Calculated properties

Compound, Symmetry, Case, Method, Isomer shift at Sb nuclei (InSb standard) [mm/s], Quadrupolar coupling constant at the Sb nucleus [mm/s]
Pd2CuSb, #225, 121Sb Mössbauer spectrum, DFT (r2SCAN), 1.27, 0.00